Q: What does PBEsol give for RhNiMo2Ti4 (space group P4/mmm, No. 123)?
A: The unit-cell volume (8 atoms) is 114.7 Å³.

Task: estimate the PBE result for SnTiPb2O6 (space group I4/mmm, No. 139).
Answer: unit-cell volume 265.2 Å³ and number of formula units Z 2

Task: estimate the PET-OMat-S (machine-learned potential) result for AlGaP2 (space group P-4m2, No. 115).
Answer: conventional cell volume 83.52 Å³ and number of formula units Z 1

Task: estimate the SevenNet-0 (machine-learned potential) result for IrCoV2Si2 (space group P-4m2, No. 115).
Answer: conventional cell volume 174.2 Å³ and number of formula units Z 2

Q: What does r2SCAN give for Sn2S3Se (space group Imm2)?
A: The volume of the conventional unit cell is 589.2 Å³, the number of formula units Z is 4 and the volume per atom is 24.55 Å³.

Task: estimate the PET-OMAD-S (machine-learned potential) result for WPtCu (space group P-6m2).
Answer: cell volume 41.81 Å³ and number of formula units Z 1

Task: estimate the PBEsol result for BiHfMg2O6 (space group R3, No. 146).
Answer: cell volume V (hexagonal axes) 357.9 Å³, number of atoms in the cell 30 and volume per atom 11.93 Å³

Task: estimate the r²SCAN+rVV10 result for FrGeAt3 (space group R3m, No. 160).
Answer: unit cell volume (hexagonal axes, Z = 3) 684.3 Å³ and volume per atom 45.62 Å³

Q: What does r2SCAN give for Au2Ca2Sr (space group Cmc21, No. 36)?
A: The unit cell volume (20 atoms) is 608.8 Å³ and the volume per atom is 30.44 Å³.

Q: What does r2SCAN give for Ga4AgIr3Sr2 (space group P-4m2, No. 115)?
A: The cell volume is 195.4 Å³ and the number of formula units Z is 1.

Q: What does PBEsol give for elpasolite TbKCs2Cl6?
A: The cell volume (40 atoms) is 1371 Å³ and the volume per atom is 34.28 Å³.

Q: What does SevenNet-0+D3(BJ) (machine-learned potential) give for AlCa2SbO6 (space group C2/m, No. 12)?
A: The unit cell volume (20 atoms) is 222.3 Å³.

Task: estimate the GAM result for CoPdSb2 (space group P-3m1).
Answer: unit cell volume 76.11 Å³ and number of atoms in the cell 4

Q: What does r²SCAN+U give for Sn3Mn2O8 (space group P63mc, No. 186)?
A: The unit cell volume is 333.1 Å³, the number of atoms in the cell is 26 and the volume per atom is 12.81 Å³.

Task: estimate the PBE result for CdHg5Te6 (space group C2).
Answer: unit cell volume 806.2 Å³ and number of formula units Z 2

Q: What does PET-OMat-S (machine-learned potential) give for Fe2Co5Ni (space group P4/mmm)?
A: The unit cell volume (Z = 1) is 88.59 Å³ and the volume per atom is 11.07 Å³.

Q: What does r2SCAN give for PdCaBN (space group P4/nmm, No. 129)?
A: The volume of the conventional unit cell is 107.8 Å³ and the number of formula units Z is 2.

Q: What does MACE-MPA-0 (machine-learned potential) give for Pb2ZrNbO6 (space group Fm-3m)?
A: The unit cell volume (40 atoms) is 573.4 Å³.

Q: What does LDA give for hafnium disulfide (space group Fm-3m, No. 225)?
A: The volume of the conventional unit cell (Z = 4) is 227.1 Å³ and the volume per atom is 18.93 Å³.

Task: estimate the r2SCAN result for CePtSi3 (space group I4mm).
Answer: volume of the unit cell (Z = 2) 179.4 Å³

Q: What does HSE06+D3 give for Pd3P4S2 (space group Pbca, No. 61)?
A: The volume of the conventional unit cell is 606.2 Å³ and the number of formula units Z is 4.

Q: What does r2SCAN give for GeSi2C2Sn (space group P3m1, No. 156)?
A: The cell volume is 93.41 Å³ and the number of formula units Z is 1.

Q: What does PET-OMat-S (machine-learned potential) give for zirconium monophosphide (space group R3m, No. 160)?
A: The cell volume (hexagonal axes, Z = 6) is 224.3 Å³.

Q: What does r2SCAN give for PdNiH2 (space group P4/mmm, No. 123)?
A: The volume of the unit cell is 30.16 Å³ and the number of formula units Z is 1.